First-principles data

Calculations on Ba4Fe2PtO10 (Cmce) with r2SCAN+U yield a bulk modulus of 102 GPa.

With r2SCAN shifted to the HSE06 gap + SOC, we obtain for Cs2PdPo2 (Immm) a calculated absorption onset energy minus bandgap of 1.15 eV, an energy at which direct absorption first reaches 10 per micrometre of 1.54 eV and an ideal solar cell efficiency η (thickness L = 0.5 μm, direct absorption) of 2.3 %.

With r2SCAN+rVV10 with HSE06 band edges, we obtain for a film of cubic HfN (100) on tetragonal LiOH (001) (remark: this method failed a lab check: a barrier's change between two metals on one substrate) an n-type SBH of 0.43 eV and a p-type SBH of 5.75 eV.

Calculations on TlAlF4 (C2/c) (at a temperature of 300 K) with r2SCAN meta-GGA yield a phonon frequency below which 50% of the heat is carried of 315 cm^-1 and a phonon frequency below which 90% of the heat is carried of 505 cm^-1.

With r2SCAN meta-GGA, we obtain for pyrite-type SiN2 (-1.2% biaxial strain parallel to (001)) a minimum optical phonon frequency ω_min at the Γ point (imaginary modes negative) of 418.7 cm^-1, an ε_∞ (isotropic average) of 5.153 and a polarization-averaged long-wavelength refractive index of 2.270.

With r2SCAN meta-GGA, we obtain for LiBrO4·H2O (C2/c) a C44 of 13.7 GPa, a C55 of 16.8 GPa, a C66 of 18.8 GPa, a C15 of 0.6 GPa, a C25 of -0.5 GPa and a C35 of -1.9 GPa.

With r2SCAN meta-GGA, we obtain for alpha-TbB3O6 (remark: has imaginary modes) a phonon ω_min (imaginary modes negative) of -21 cm^-1, a maximum phonon frequency of 1583 cm^-1 and a highest zone-center longitudinal optical phonon frequency of 1583 cm^-1.

With r2SCAN meta-GGA, we obtain for YRhSi (P21/c) an interband part of Im ε(ω) at a photon energy of 0.5 eV of 33, an interband part of Im ε(ω) at a photon energy of 0.75 eV of 29, an interband part of Im ε(ω) at a photon energy of 1 eV of 28, an interband part of Im ε(ω) at a photon energy of 1.25 eV of 26, an interband part of Im ε(ω) at a photon energy of 1.5 eV of 23 and an interband part of Im ε(ω) at a photon energy of 2 eV of 18.

With r2SCAN meta-GGA, we obtain for AcMgOsO6 (P312) a magnetic moment per atom of 0.00 μB/atom.

Calculations on IrAgGa4 (Cmmm) with r2SCAN meta-GGA yield a density of states at the Fermi level with spin-orbit coupling of 0.24 per eV per atom.

With r2SCAN meta-GGA, we obtain for La2RhZn3 (Pmm2) a 3d orbital population per Zn atom (occupied states) of 9.9 and a centroid of the occupied Zn 3d PDOS (E_F = 0) of -7.34 eV.

Calculations on K2Ni3Te4 (Fmmm) with r2SCAN+rVV10 shifted to the HSE06 gap yield a calculated absorption onset energy minus bandgap of 0.66 eV, an energy at which direct absorption first reaches 10 per micrometre of 1.96 eV, a direct absorption coefficient at 589 nm of 17 per μm and an ideal solar cell efficiency η (thickness L = 0.5 μm, direct absorption) of 16.2 %.

With HSE06 + SOC, we obtain for p-type carriers in YAlWO6 (P-31c) a Seebeck coefficient at 600 K and a carrier concentration of 1e+18 cm⁻³ of 811 μV K⁻¹, a Seebeck coefficient at 600 K and a carrier concentration of 1e+19 cm⁻³ of 613 μV K⁻¹, a Seebeck coefficient at 600 K and a carrier concentration of 1e+20 cm⁻³ of 415 μV K⁻¹ and a Seebeck coefficient at 600 K and a carrier concentration of 1e+21 cm⁻³ of 218 μV K⁻¹.

Calculations on LiSc2MgHg4 (R-3m) with r2SCAN meta-GGA yield a reflectance dip wavelength of 540 nm and a reflectance R(λ_dip) of 43 %.

Calculations on CaY2Sb2 (P4/mbm) with r2SCAN+rVV10 yield an interband part of Im ε(ω) at a photon energy of 0.5 eV of 23, an interband part of Im ε(ω) at a photon energy of 0.75 eV of 19, an interband part of Im ε(ω) at a photon energy of 1 eV of 15, an interband part of Im ε(ω) at a photon energy of 1.25 eV of 18, an interband part of Im ε(ω) at a photon energy of 1.5 eV of 12 and an interband part of Im ε(ω) at a photon energy of 2 eV of 11.

Calculations on Hg3S2Se (Imm2) with PET-MAD-S 1.6 (machine-learned potential) yield a polycrystalline shear modulus in the Voigt-Reuss-Hill approximation of 12.86 GPa, an E_VRH of 35.60 GPa, a Poisson's ratio (Hill) of 0.384, a speed of sound (longitudinal, polycrystalline) of 3.010 km/s, an aggregate shear-wave velocity V_S of 1.305 km/s and a θ_D^el of 145.7 K.